[r2SCAN+U] rhombohedral zinc nickel aluminum oxide ZnNiAl4O8 [No. 160], 600 K: frequency below which heat is carried (50%) = 125 cm-1, frequency below which heat is carried (90%) = 464 cm-1
[r²SCAN] tetragonal Ba3Sc2O5S [No. 123], 600 K: frequency below which heat is carried (50%) = 84 cm-1, frequency below which heat is carried (90%) = 366 cm-1
[r²SCAN] monoclinic AgZnAsS3 [No. 9], 300 K: frequency below which heat is carried (50%) = 23 cm-1, frequency below which heat is carried (90%) = 106 cm-1
[r²SCAN] triclinic Er2Cu(SO4)2(TeO3)2 [No. 2], 300 K: frequency below which heat is carried (50%) = 45 cm-1, frequency below which heat is carried (90%) = 199 cm-1
[r²SCAN] CoSb2-type iridium pernitride, 300 K: frequency below which heat is carried (50%) = 122 cm-1, frequency below which heat is carried (90%) = 210 cm-1
[r2SCAN+U] NiGaO3 [P-1], at 600 K: frequency below which heat is carried (50%) = 91 cm-1, frequency below which heat is carried (90%) = 243 cm-1
[r2SCAN+rVV10] tetragonal thorium tetrachloride [No. 88], 600 K: frequency below which heat is carried (50%) = 29 cm-1, frequency below which heat is carried (90%) = 82 cm-1
[r²SCAN] rhombohedral Ba2Ca(BO3)2 [No. 166], 300 K: frequency below which heat is carried (50%) = 104 cm-1, frequency below which heat is carried (90%) = 279 cm-1
[r2SCAN+rVV10] hexagonal tungsten molybdenum selenide WMoSe4 [No. 187], 300 K: frequency below which heat is carried (50%) = 66 cm-1, frequency below which heat is carried (90%) = 118 cm-1
[r²SCAN] rhombohedral KBBF [No. 155], 300 K: frequency below which heat is carried (50%) = 326 cm-1, frequency below which heat is carried (90%) = 592 cm-1
[r²SCAN] half-Heusler HfPdSn, 300 K: frequency below which heat is carried (50%) = 63 cm-1, frequency below which heat is carried (90%) = 135 cm-1
[r²SCAN] tetragonal strontium calcium zinc fluoride SrCaZn2F8 [No. 82], 300 K: frequency below which heat is carried (50%) = 44 cm-1, frequency below which heat is carried (90%) = 184 cm-1
[r²SCAN] Ca3BCNCl2 [Pnma], at 600 K: frequency below which heat is carried (50%) = 78 cm-1, frequency below which heat is carried (90%) = 232 cm-1
[r²SCAN] trigonal Sc2SeO6 [No. 150], 300 K: frequency below which heat is carried (50%) = 69 cm-1, frequency below which heat is carried (90%) = 156 cm-1
[r²SCAN] monoclinic calcium tin oxide Ca2Sn3O8 [No. 12], 600 K: frequency below which heat is carried (50%) = 67 cm-1, frequency below which heat is carried (90%) = 172 cm-1
[r2SCAN+rVV10] Cd2Br3F [C2/m], at 300 K: frequency below which heat is carried (50%) = 33 cm-1, frequency below which heat is carried (90%) = 77 cm-1
[r²SCAN] orthorhombic KSi2N3 [No. 36], 600 K: frequency below which heat is carried (50%) = 119 cm-1, frequency below which heat is carried (90%) = 429 cm-1
[r2SCAN+U] Ba2YFeO6 [Fm-3m], at 300 K: frequency below which heat is carried (50%) = 75 cm-1, frequency below which heat is carried (90%) = 213 cm-1
[r²SCAN] tetragonal SmSF [No. 129], 600 K: frequency below which heat is carried (50%) = 67 cm-1, frequency below which heat is carried (90%) = 205 cm-1
[r²SCAN] ε-Ag3Sn, 300 K: frequency below which heat is carried (50%) = 42 cm-1, frequency below which heat is carried (90%) = 102 cm-1
[r²SCAN] Y4MnOSe6 [P63mc], at 300 K: frequency below which heat is carried (50%) = 43 cm-1, frequency below which heat is carried (90%) = 161 cm-1
[r²SCAN] tetragonal indium aluminum molybdenum oxide InAlMoO6 [No. 102], 300 K: frequency below which heat is carried (50%) = 79 cm-1, frequency below which heat is carried (90%) = 197 cm-1
[r²SCAN] tetragonal RhSn2 intermetallic [No. 140], 600 K: frequency below which heat is carried (50%) = 55 cm-1, frequency below which heat is carried (90%) = 130 cm-1
[r2SCAN+U] triclinic AgNi(SO4)2 [No. 2], 300 K: frequency below which heat is carried (50%) = 40 cm-1, frequency below which heat is carried (90%) = 181 cm-1
[r2SCAN+U+rVV10] rhombohedral cadmium manganese bromide CdMn3Br8 [No. 166], 300 K: frequency below which heat is carried (50%) = 33 cm-1, frequency below which heat is carried (90%) = 78 cm-1
[r2SCAN+rVV10] rhombohedral thallium gadolinium telluride TlGdTe2 [No. 166], 300 K: frequency below which heat is carried (50%) = 28 cm-1, frequency below which heat is carried (90%) = 95 cm-1
[r²SCAN] LaCuTeS [P21/c], at 600 K: frequency below which heat is carried (50%) = 35 cm-1, frequency below which heat is carried (90%) = 98 cm-1
[r2SCAN+U] orthorhombic magnesium cobalt oxide Mg3CoO4 [No. 65], 600 K: frequency below which heat is carried (50%) = 109 cm-1, frequency below which heat is carried (90%) = 364 cm-1
[r2SCAN+rVV10] monoclinic manganese zirconium selenide MnZrSe3 [No. 11], 600 K: frequency below which heat is carried (50%) = 41 cm-1, frequency below which heat is carried (90%) = 131 cm-1
[r²SCAN] orthorhombic calcium lutetium oxide CaLu2O4 [No. 63], 300 K: frequency below which heat is carried (50%) = 70 cm-1, frequency below which heat is carried (90%) = 209 cm-1
[r2SCAN+rVV10] ZrGeTeSe3 [Cmc21], at 300 K: frequency below which heat is carried (50%) = 38 cm-1, frequency below which heat is carried (90%) = 87 cm-1
[r²SCAN] orthorhombic calcium zirconate [No. 63], 300 K: frequency below which heat is carried (50%) = 101 cm-1, frequency below which heat is carried (90%) = 302 cm-1